Zn2CaBaSi2 [P-3m1, No. 164], in the BaCaZn2Ge2 lattice / HSEsol / near-Fermi-level density of states (DOS, window half-width ≈ 0.2 eV): 0.108 states/eV per atom
Mn3CoSi4 [R3], (10-11) surface / r2SCAN / surface energy: 1.81 J/m^2
ThMnI6 [P-31m, No. 162] / r2SCAN+U+rVV10 / in-plane (ab) electron effective mass: 6.4 m_e / electron effective mass m_e* along the c direction: 2.0 m_e
Zn3AgCa2 [Cm, No. 8] / r2SCAN / formation enthalpy: -0.31 eV atom⁻¹
RhAl2 [Fd-3m] / r2SCAN / minimum site-exchange energy of two unlike atoms: 1.51 eV
K2GeH6 [P-3m1, No. 164] / PBEsol / volume per atom: 12.3 A^3/atom
CuRbCl3 [C2/c, No. 15] / r2SCAN+rVV10 / rms vibrational amplitude of Rb in the a direction at 298 K: 0.165 angstrom / b-axis RMS displacement of Rb at 298 K: 0.162 angstrom / Rb c-axis RMS displacement at 298 K: 0.209 angstrom / rms vibrational amplitude of Cu in the a direction at 298 K: 0.139 angstrom / b-axis RMS displacement of Cu at 298 K: 0.142 angstrom / Cu c-axis RMS displacement at 298 K: 0.143 angstrom
AuAgTe2Se2 [P2/c, No. 13] / r2SCAN+rVV10 (remark: metallic, and in good metals electrons carry most of the heat) / K/μ: 2.11 / longitudinal wave velocity: 2.92 km s⁻¹ / speed of sound (transverse waves): 1.57 km s⁻¹ / Debye velocity: 1.75 km s⁻¹ / Debye characteristic temperature: 177 K / minimum lattice thermal conductivity κ_min: 0.39 W/mK
In2SrBa2As4 [C2/m, No. 12], evaluated at temperature T = 600 K / r2SCAN+rVV10 / 50% thermal conductivity accumulation frequency: 36 cm⁻¹ / 90% thermal conductivity accumulation frequency: 90 cm⁻¹
Pt4HfLa2Ge3 [P-4m2, No. 115] / r2SCAN / R(450 nm): 42 % / R(550 nm): 41 % / R(633 nm): 46 % / R(650 nm): 46 %
WLuO4 [I4_1/a, No. 88] / r2SCAN+U / magnetization M: 0.00 Bohr magnetons per atom
AlPdLiF6 [P-31c, No. 163], evaluated at temperature T = 600 K / r2SCAN / intragrain lattice thermal conductivity along a for a grain size of 100 nm: 2.7 W/mK / κ_L ∥ b (within one 100 nm grain): 2.7 W/mK / κ_L ∥ c (within one 100 nm grain): 2.7 W/mK
PtBa3O4 [I4/mmm, No. 139] / LDA / minimum optical phonon frequency ω_min at the Γ point (imaginary modes negative): 22.74 cm⁻¹
SnSrN2 [R-3m, No. 166] / r2SCAN+rVV10 / crystallographic density D_x: 6.79 g/cc / energy relative to the most stable decomposition products: 56 meV per atom
SnMgTe2 [P6_3mc, No. 186] / r2SCAN+rVV10 / formation enthalpy: -0.60 eV atom⁻¹
Sn2Au3Ge2 [C2/m, No. 12] / r2SCAN / R(450 nm): 72 % / R(550 nm): 73 % / R(633 nm): 74 % / R(650 nm): 75 %
Tl18Na15K6H [Pm-3, No. 200] / r2SCAN / G: 12.9 GPa / E-modulus: 31.2 GPa / Poisson's ratio σ: 0.21 / crystallographic density D_x: 5.83 g/cc / bulk modulus B: 18.0 GPa / Ranganathan–Ostoja-Starzewski anisotropy index: 0.01
double perovskite IrCaBa2O6 / r2SCAN / formation enthalpy: -2.39 eV atom⁻¹
Zn7Mg12Sr2 [P-6, No. 174], neutral vacancy on the Zn sublattice (VZn), 1e site (2/3, 1/3, 0), Zn-rich limit / r2SCAN / formation energy without structural relaxation: 0.52 eV
HgZn3Te4 [Pmn21], Zn vacancy, site 2a at 0 0.83 0.5 / r2SCAN+rVV10 with HSE06 band edges / zero-phonon line (ZPL) for electron capture at q = 0: 1.14 eV / reorganization energy for electron capture by the q = 0 defect: 1.12 eV / mean phonon energy ħω for electron capture at q = 0: 11 meV / lower bound on the HR factor for electron capture at charge 0: 100.8 / classical nonradiative multiphonon (NMP) barrier for electron capture in charge state 0: 0.00 eV
Ga2Zn3Ag3 [C2/m, No. 12] / r2SCAN / formation enthalpy: 0.02 eV atom⁻¹
CuLa2S4 [P2_1/c, No. 14] / r2SCAN / occupied S 3p band center relative to the valence band maximum: -2.86 eV
SnTlRbF6 [P-31c, No. 163] / r2SCAN / energy above the ground-state hull: 36 meV per atom / E_coh: 3.96 eV atom⁻¹ / crystallographic density D_x: 5.16 g/cc / formation energy with SOC: -2.671 eV atom⁻¹
Nb3TaTi3C7 [R3m, No. 160] / PBEsol+DMFT / max. long-lived d moment (PM state): 0.088 μ_B / largest instantaneous d-shell magnetic moment: 1.657 μ_B
GaZnAu2 [C2/c, No. 15] / r2SCAN / DOS(E_F) (with SOC): 0.28 per eV per atom
Fe2Ba2N3 [Cmce, No. 64] / r2SCAN / minimum iron–nitrogen bond distance d_min: 1.80 angstrom / minimum barium–nitrogen bond distance d_min: 2.85 angstrom
CdBaSb2 [I4/mmm, No. 139] / r2SCAN+rVV10 / avg. Bader vol. (Ba): 28.4 Å^3 / avg. Bader vol. (Cd): 22.1 Å^3 / avg. Bader vol. (Sb): 38.3 Å^3
BiSc2 [I4/mmm, No. 139] / r2SCAN / avg. Bader vol. (Sc): 16.0 Å^3 / avg. Bader vol. (Bi): 42.5 Å^3
stannite SnCdCu2Te4 / HSE06+D3 / magnetization M: 0.00 Bohr magnetons per atom
V2Zn3O8 [Cmce, No. 64] / r2SCAN+U / formation enthalpy: -2.08 eV atom⁻¹
NbLi6RbO6 [R-3m, No. 166] / r2SCAN shifted to the HSE06 gap / long-wavelength limit of the optical refractive index n_∞: 1.84 / high-frequency dielectric constant: 3.40 / real part of the complex refractive index at 589 nm: 1.88 / long-wavelength birefringence: 0.042 / optical birefringence at 589 nm: 0.045 / Abbe number: 35
SnAg2MgS4 [I-4, No. 82] / PBEsol / θ_D from elastic constants: 221.4 K